Compound	Space group	Theory	Optical reflectivity R at 450 nm [%]	Optical reflectivity R at 550 nm [%]	Optical reflectivity R at 633 nm [%]	Optical reflectivity R at 650 nm [%]
Ba2Pt4In3Ge	P-4m2	r²SCAN	45	61	65	65
BaCu3Zn2	Cmcm	r²SCAN	57	67	68	69
NdZn11	I4_1/amd	r²SCAN	71	68	65	64
Ti2Ga3Al	Cmmm	r²SCAN	50	54	52	52
RhInSn2	Cmcm	r²SCAN	55	58	60	60
δ′-niobium nitride	-	r²SCAN	49	44	45	44
RuIr5	P4/mmm	r²SCAN	74	74	75	75
RuSbTe	Pmn2_1	r²SCAN	47	45	42	42